Simulation summary

C10H12CdCl2CuN4O7 (P-1) | r²SCAN+rVV10 | magnetic polarization J 0.029 T
La1 P1 S4 (I41/acd) | r²SCAN+rVV10 | average second-order on-site IFC of La atoms 116 N/m | average second-order on-site IFC of P atoms 387 N/m | average second-order on-site IFC of S atoms 150 N/m